## K$_{2}$Co$_{2}$F$_{9}$ in P3m1
r2SCAN+U results
remark: the magnetic order is undecided
magnetization M: 0.38 μ_B/atom

## Rb$_{2}$AuCl$_{6}$ in Cmmm
rev-vdW-DF2 results
magnetization M: 0.00 μ_B/atom

## LiCo(CN$_{2}$)$_{2}$ in C2/c
r2SCAN+rVV10 results
magnetization M: 0.00 μ_B/atom

## Cs$_{3}$SbS$_{4}$ in Cmc2$_{1}$
r2SCAN+rVV10 results
magnetization M: 0.00 μ_B/atom

## ScMn3FePt5 in I41md
r²SCAN results
remark: the magnetic order is undecided
magnetization M: 0.00 μ_B/atom

## KCrO$_{2}$ in R$\bar{3}$m
r2SCAN+U results
magnetization M: 0.00 μ_B/atom

## monoclinic Cs2NbHO3 in Cm
r²SCAN results
magnetization M: 0.00 μ_B/atom

## SnP$_{2}$S$_{6}$ in R3
r2SCAN+rVV10 results
magnetization M: 0.00 μ_B/atom

## CoNiCu in I4mm, (100) surface, 4.9 Å film
GGA-PBEsol results
magnetization M: 0.79 μ_B/atom

## InTiTaN$_{4}$ in Ima2
r²SCAN results
magnetization M: 0.00 μ_B/atom

## Li$_{2}$IrTlH$_{6}$ in R3m
r²SCAN results
magnetization M: 0.00 μ_B/atom

## ZnFe$_{4}$GaO$_{8}$ in R3m
r2SCAN+U results
magnetization M: 0.00 μ_B/atom

## SrPd$_{2}$Cd$_{2}$ in I4/mmm
r2SCAN+rVV10 results
magnetization M: 0.00 μ_B/atom

## AsSeI in P2$_{1}$/c
r2SCAN+D4 results
magnetization M: 0.00 μ_B/atom

## hexagonal perovskite Ba$_{5}$Ta$_{4}$O$_{15}$
r²SCAN results
magnetization M: 0.00 μ_B/atom

## NaTi2O4 in I-4m2
r²SCAN results
remark: the magnetic order is undecided
magnetization M: 0.14 μ_B/atom

## K$_{2}$CuMnF$_{6}$ in I4/mmm
r2SCAN+U results
magnetization M: 0.40 μ_B/atom

## GdTa3O2N4 in Amm2
GGA-PBE results
magnetization M: 0.55 μ_B/atom

## Na2CoP in P4/nmm
r²SCAN results
magnetization M: 0.00 μ_B/atom

## GdUO$_{4}$ in I4$_{1}$/amd
GGA-PBE results
magnetization M: 1.00 μ_B/atom

## Ba$_{2}$PbBrF$_{5}$ in P4mm
r2SCAN+rVV10 results
magnetization M: 0.00 μ_B/atom

## KCu2Te2 in I4/mmm
r²SCAN results
magnetization M: 0.00 μ_B/atom

## RbTaO3 in R3m
r²SCAN results
magnetization M: 0.00 μ_B/atom

## hexagonal UPd2Al3 in P6/mmm
GGA-PBE results
magnetization M: 0.00 μ_B/atom

## NiMnF$_{4}$ in P2$_{1}$/c
r2SCAN+U results
magnetization M: 0.00 μ_B/atom

## Co2ZnAl4 in I4/mmm
r²SCAN results
magnetization M: 0.00 μ_B/atom

## Cd$_{2}$P$_{2}$Se$_{6}$ in R$\bar{3}$
r2SCAN+rVV10 results
magnetization M: 0.00 μ_B/atom

## CaMgSn in Pnma
r²SCAN results
magnetization M: 0.00 μ_B/atom

## CsBaAcCl6 in P-6
GGA-PBE results
magnetization M: 0.00 μ_B/atom

## GaSnO(BO3) in Pnma
r²SCAN results
magnetization M: 0.00 μ_B/atom

## Cs$_{2}$CaMgF$_{6}$ in Fm$\bar{3}$m
r²SCAN results
magnetization M: 0.00 μ_B/atom

## BiNiO$_{3}$ in R3c
r²SCAN results
magnetization M: 0.00 μ_B/atom